First-principles data

Formula & Symmetry & Theory & Remark & Result \\
\hline
MgHg$_2$ZnO$_4$ & Pmmm & r2SCAN & - & cell volume 100.3 Å³; number of formula units Z 1 \\
CoAg$_2$Cu$_2$ & I4/mmm & r2SCAN & - & cell volume V 138.5 Å³; number of formula units Z 2 \\
Ca$_2$CuGa & Fm$\bar{3}$m & r2SCAN & - & cell volume 371.8 Å³; number of formula units Z 4 \\
PtTe$_2$ & P$\bar{3}$m1 & SevenNet-0 (machine-learned potential) & - & conventional cell volume (3 atoms) 79.13 Å³; volume per atom 26.38 Å³ \\
InGa$_2$N$_2$As & P3m1 & SevenNet-l3i5 (machine-learned potential) & - & cell volume (6 atoms) 100.5 Å³; volume per atom 16.75 Å³ \\
GeSiO$_4$ & P2$_1$ & CHGNet 0.3.0 (machine-learned potential) & - & unit cell volume 192.0 Å³; number of formula units Z 2 \\
TiNi$_6$Al & P4/mmm & HSE06 & - & volume of the conventional unit cell 88.90 Å³; number of atoms in the cell 8; volume per atom 11.11 Å³ \\
ZnGeN$_2$ & I$\bar{4}$2d & r2SCAN & - & unit cell volume 181.1 Å³; number of formula units Z 4; volume per atom 11.32 Å³ \\
MgCaS2 & R-3m & PBEsol+D3(BJ) & - & unit cell volume (hexagonal axes, 12 atoms) 228.3 Å³ \\
Na$_2$InBC$_2$ & P$\bar{6}$m2 & PBEsol & doubtful & volume of the unit cell (6 atoms) 88.51 Å³ \\
ZrGeTe$_4$ & Cmc2$_1$ & r2SCAN+rVV10 & - & volume of the unit cell (24 atoms) 719.0 Å³ \\
InAl3Sb3As & R3m & r2SCAN & - & volume of the unit cell (hexagonal axes, 24 atoms) 698.5 Å³ \\
W3Ta2C5 & P-6m2 & r2SCAN+SOC & - & unit-cell volume (Z = 1) 108.0 Å³ \\
CaCu$_3$Sn$_4$O$_{12}$ & Im$\bar{3}$ & r2SCAN & - & volume of the conventional unit cell 450.0 Å³; number of atoms in the cell 40 \\
As$_2$Se$_3$ & C2/m & vdW-DF-cx & - & cell volume V (Z = 4) 469.5 Å³; volume per atom 23.47 Å³ \\
MgBe$_3$Te$_4$ & I$\bar{4}$2m & r2SCAN+rVV10 & - & unit cell volume (Z = 2) 400.5 Å³ \\
Bi$_3$InTa$_4$O$_{16}$ & P2 & r2SCAN+rVV10 & - & unit-cell volume 318.5 Å³; number of atoms in the cell 24 \\
Ca2AsH & P-3m1 & LAK & - & volume of the conventional unit cell 104.7 Å³; number of atoms in the cell 4 \\
Na$_2$CoMn$_2$S$_6$ & C2/m & r2SCAN & - & conventional cell volume (Z = 2) 409.6 Å³ \\
B19 WIr & Pmma & r2SCAN & - & unit cell volume (4 atoms) 59.44 Å³ \\
1T-HfS$_2$ & - & r2SCAN+rVV10 & - & volume of the conventional unit cell 67.15 Å³; number of atoms in the cell 3; volume per atom 22.38 Å³ \\
C$_2$H$_4$LiNaO$_5$ & P$\bar{1}$ & r2SCAN+rVV10 & - & cell volume 520.5 Å³; number of atoms in the cell 52 \\
ScCuOS & P4/nmm & r2SCAN & - & unit-cell volume (8 atoms) 108.6 Å³ \\
InAlS2 & I4/mcm & r2SCAN+rVV10 & - & unit cell volume 363.7 Å³; number of atoms in the cell 16 \\